Calculated properties

Q: What does r2SCAN give for ZrSnO4 [I-4m2] (at 600 K)?
A: The median free path (heat carriers) is 19 nm, the median speed (heat carriers) is 3.3 km/s and the median lifetime (heat carriers) is 5.1 ps.

Q: What does r2SCAN+U give for calcium bismuth manganese oxide (Ca2BiMnO6) [No. 36] (absolute temperature 600 K)?
A: The median free path (heat carriers) is 8.4 nm, the median speed (heat carriers) is 2.4 km/s and the median lifetime (heat carriers) is 3.2 ps.